Calculated properties

When a substitutional Co impurity at the Pd site in palladium selenate (space group #15) (in equilibrium with the host's decomposition products) is calculated with r²SCAN with HSE06 band edges, the defect formation energy ΔH_D,q (q = +1, E_F = E_V) is 0.94 eV, the defect formation energy ΔH_D,q (q = 0, E_F = E_V) is 0.62 eV and the defect formation energy ΔH_D,q (q = -2, E_F = E_V) is 6.68 eV.
We ran r²SCAN+rVV10 with HSE06 band edges on a Be-site vacancy in HgBeTe2 (space group #122) (growth conditions giving the lowest defect formation energy) (remark: further charges may be stable) and found that its defect formation energy ΔH_D,q (q = +2, E_F = E_V) is 1.24 eV, its defect formation energy ΔH_D,q (q = +1, E_F = E_V) is 1.32 eV, its defect formation energy ΔH_D,q (q = 0, E_F = E_V) is 1.39 eV, its defect formation energy ΔH_D,q (q = -1, E_F = E_V) is 1.59 eV and its defect formation energy ΔH_D,q (q = -2, E_F = E_V) is 1.92 eV.
We ran r²SCAN with HSE06 band edges on N on Ge's site in LiCa7Ge3H3 (space group Pnma) (site 4c at 0.39 0.25 0.42, in the growth that favours it most) and found that its defect formation energy ΔH_D,q (q = +1, E_F = E_V) is 0.48 eV, its defect formation energy ΔH_D,q (q = 0, E_F = E_V) is 1.52 eV and its defect formation energy ΔH_D,q (q = -1, E_F = E_V) is 2.98 eV.
We ran r²SCAN+rVV10 with HSE06 band edges on a substitutional Co impurity at the Mg site in Na14Mg2Te9 (space group #147) (growth conditions giving the lowest defect formation energy) and found that its defect formation energy ΔH_D,q (q = +2, E_F = E_V) is 0.66 eV, its defect formation energy ΔH_D,q (q = +1, E_F = E_V) is 0.35 eV, its defect formation energy ΔH_D,q (q = 0, E_F = E_V) is 0.71 eV and its defect formation energy ΔH_D,q (q = -1, E_F = E_V) is 3.27 eV.
We ran r²SCAN with HSE06 band edges on an O-site vacancy in K2NiF4-type calcium orthogermanate (4e position (0, 0, 0.16), grown under conditions most conducive to this defect) (remark: further charges may be stable) and found that its defect formation energy ΔH_D,q (q = +2, E_F = E_V) is -4.01 eV, its defect formation energy ΔH_D,q (q = +1, E_F = E_V) is -0.72 eV and its defect formation energy ΔH_D,q (q = 0, E_F = E_V) is 2.10 eV.
We ran r²SCAN with HSE06 band edges on a Ca-site vacancy in Ca4P6O19 (space group #2) (2i site at (0.19, 0.01, 0.63), under the growth conditions most favorable for the defect) (remark: further charges may be stable) and found that its defect formation energy ΔH_D,q (q = 0, E_F = E_V) is 4.25 eV, its defect formation energy ΔH_D,q (q = -1, E_F = E_V) is 4.72 eV and its defect formation energy ΔH_D,q (q = -2, E_F = E_V) is 7.26 eV.
When a N-site vacancy in cation-ordered wurtzite Zn3WN4 (lattice site 2a (0 0.14 0.62), host decomposition products as atomic reservoirs) is calculated with r²SCAN with HSE06 band edges (remark: further charges may be stable), the defect formation energy ΔH_D,q (q = -3, E_F = E_V) is 12.45 eV.
We ran r²SCAN+rVV10 with HSE06 band edges on a substitutional Li impurity at the Cd site in ordered Cd0.5Zn0.5Te (space group #122) (growth conditions giving the lowest defect formation energy) and found that its defect formation energy ΔH_D,q (q = 0, E_F = E_V) is 0.87 eV and its defect formation energy ΔH_D,q (q = -1, E_F = E_V) is 0.92 eV.
We ran r²SCAN with HSE06 band edges on a H interstitial in half-Heusler yttrium palladium bismuthide (space group #216) (growth conditions giving the lowest defect formation energy) and found that its defect formation energy ΔH_D,q (q = +1, E_F = E_V) is 1.70 eV, its defect formation energy ΔH_D,q (q = 0, E_F = E_V) is 1.54 eV and its defect formation energy ΔH_D,q (q = -1, E_F = E_V) is 1.55 eV.
We ran r²SCAN with HSE06 band edges on F on O's site in Na2Ca3B5O8(SO4)2(OH)2Cl (space group C2/c) (site 8f at 0.15 0.14 0.27, in the growth that favours it most) and found that its defect formation energy ΔH_D,q (q = +1, E_F = E_V) is -1.63 eV and its defect formation energy ΔH_D,q (q = -1, E_F = E_V) is 8.68 eV.
When Te on the Hg site in HgCd2Te3 (space group #36) (growth conditions giving the lowest defect formation energy) is calculated with r²SCAN+rVV10 with HSE06 band edges, the defect formation energy ΔH_D,q (q = +2, E_F = E_V) is 1.02 eV, the defect formation energy ΔH_D,q (q = +1, E_F = E_V) is 1.05 eV, the defect formation energy ΔH_D,q (q = 0, E_F = E_V) is 1.30 eV, the defect formation energy ΔH_D,q (q = -1, E_F = E_V) is 2.47 eV and the defect formation energy ΔH_D,q (q = -2, E_F = E_V) is 3.38 eV.
We ran r²SCAN+rVV10 with HSE06 band edges on a Te-site vacancy in Cs2Te2 (space group #55) (growth conditions giving the lowest defect formation energy) and found that its defect formation energy ΔH_D,q (q = 0, E_F = E_V) is 0.63 eV, its defect formation energy ΔH_D,q (q = -1, E_F = E_V) is 2.04 eV and its defect formation energy ΔH_D,q (q = -2, E_F = E_V) is 3.79 eV.
When a Ti-site vacancy in titanium dioxide-B (4i site at (0.19, 0, 0.78), under the growth conditions most favorable for the defect) is calculated with r²SCAN with HSE06 band edges, the defect formation energy ΔH_D,q (q = -4, E_F = E_V) is 13.88 eV.
When interstitial Ca in CaSnO3 (space group Pnma) (in the growth that favours it most) is calculated with r²SCAN with HSE06 band edges (remark: further charges may be stable), the defect formation energy ΔH_D,q (q = +2, E_F = E_V) is -1.02 eV.
When a substitutional La impurity at the Ca site in fluorite calcium fluoride (growth conditions giving the lowest defect formation energy) is calculated with r²SCAN with HSE06 band edges (remark: further charges may be stable), the defect formation energy ΔH_D,q (q = +1, E_F = E_V) is -6.90 eV.
When a substitutional Gd impurity at the Cu site in Cu2HfSe3 (space group #12) (4i site at (0.29, 0, 0.56), under the growth conditions most favorable for the defect) is calculated with r²SCAN with HSE06 band edges, the defect formation energy ΔH_D,q (q = 0, E_F = E_V) is 2.80 eV.
We ran r²SCAN with HSE06 band edges on a substitutional Er impurity at the Cd site in cadmium germanium nitride (space group #122) (in equilibrium with the host's decomposition products) and found that its defect formation energy ΔH_D,q (q = +1, E_F = E_V) is -1.62 eV and its defect formation energy ΔH_D,q (q = 0, E_F = E_V) is 0.38 eV.
We ran r²SCAN with HSE06 band edges on a Ta-site vacancy in titanite-type CaAlTaO5 (growth conditions giving the lowest defect formation energy) and found that its defect formation energy ΔH_D,q (q = +3, E_F = E_V) is 3.15 eV, its defect formation energy ΔH_D,q (q = +2, E_F = E_V) is 5.11 eV, its defect formation energy ΔH_D,q (q = 0, E_F = E_V) is 8.69 eV, its defect formation energy ΔH_D,q (q = -2, E_F = E_V) is 13.26 eV, its defect formation energy ΔH_D,q (q = -3, E_F = E_V) is 14.64 eV and its defect formation energy ΔH_D,q (q = -4, E_F = E_V) is 17.58 eV.
When interstitial Li in lithium hexafluoroarsenate (space group #148) (growth conditions giving the lowest defect formation energy) is calculated with r²SCAN with HSE06 band edges (remark: further charges may be stable), the defect formation energy ΔH_D,q (q = +1, E_F = E_V) is -4.46 eV and the defect formation energy ΔH_D,q (q = 0, E_F = E_V) is 1.96 eV.
When a Ge-site vacancy in PtGeSe (space group #29) (growth conditions giving the lowest defect formation energy) is calculated with r²SCAN with HSE06 band edges, the defect formation energy ΔH_D,q (q = +2, E_F = E_V) is 0.49 eV, the defect formation energy ΔH_D,q (q = +1, E_F = E_V) is 1.18 eV and the defect formation energy ΔH_D,q (q = 0, E_F = E_V) is 2.03 eV.
We ran r²SCAN+rVV10 with HSE06 band edges on Al on W's site in 2H-WSe2 (space group P63/mmc) (in the growth that favours it most) (remark: further charges may be stable) and found that its defect formation energy ΔH_D,q (q = +1, E_F = E_V) is 3.21 eV, its defect formation energy ΔH_D,q (q = 0, E_F = E_V) is 3.01 eV and its defect formation energy ΔH_D,q (q = -1, E_F = E_V) is 3.55 eV.
When an Er-site vacancy in ErBi2O4Cl (space group #123) (growth conditions giving the lowest defect formation energy) is calculated with r²SCAN with HSE06 band edges (remark: further charges may be stable), the defect formation energy ΔH_D,q (q = +3, E_F = E_V) is 4.97 eV, the defect formation energy ΔH_D,q (q = +1, E_F = E_V) is 5.41 eV, the defect formation energy ΔH_D,q (q = 0, E_F = E_V) is 6.37 eV, the defect formation energy ΔH_D,q (q = -1, E_F = E_V) is 7.26 eV, the defect formation energy ΔH_D,q (q = -2, E_F = E_V) is 7.68 eV and the defect formation energy ΔH_D,q (q = -3, E_F = E_V) is 8.80 eV.
When N on S's site in ZnIn2Se2S2 (space group P1) (site 1a at 0.35 0.37 0.25, in the growth that favours it most) is calculated with r²SCAN+rVV10 with HSE06 band edges, the defect formation energy ΔH_D,q (q = +3, E_F = E_V) is 3.81 eV, the defect formation energy ΔH_D,q (q = +2, E_F = E_V) is 3.52 eV, the defect formation energy ΔH_D,q (q = 0, E_F = E_V) is 2.98 eV and the defect formation energy ΔH_D,q (q = -1, E_F = E_V) is 4.02 eV.
We ran r²SCAN+rVV10 with HSE06 band edges on a substitutional In impurity at the W site in 2H-tungsten disulfide (space group #194) (growth conditions giving the lowest defect formation energy) (remark: further charges may be stable) and found that its defect formation energy ΔH_D,q (q = +1, E_F = E_V) is 4.48 eV, its defect formation energy ΔH_D,q (q = 0, E_F = E_V) is 4.22 eV and its defect formation energy ΔH_D,q (q = -1, E_F = E_V) is 4.66 eV.